| Compound | Symmetry | Theory | Result | experiment |
|---|---|---|---|---|
| tetragonal NbIn | I4/mmm | r²SCAN | real part of the dielectric function at 633 nm 8.6; ε_2 at 633 nm 26 | - |
| orthorhombic CsInSb2As2 | C2221 | HSE06 | calculated energy gap 1.5 eV | - |
| trigonal SrRhSbO6 | P312 | r²SCAN | number of electrons in occupied 4d states per Rh atom 6.7; DOS-weighted average of E − E_VBM over occupied Rh 4d states -4.24 eV; number of electrons in occupied 5s states per Sb atom 0.7; DOS-weighted average of E − E_VBM over occupied Sb 5s states -8.21 eV; number of electrons in occupied 5p states per Sb atom 1.0; DOS-weighted average of E − E_VBM over occupied Sb 5p states -5.16 eV | - |
| cubic As4O6 | - | r²SCAN+rVV10 | shear modulus G 11 GPa; modulus of elasticity 27 GPa | As4O6 (amorphous): shear modulus = 4.5 GPa, Young's modulus = 11.9 GPa |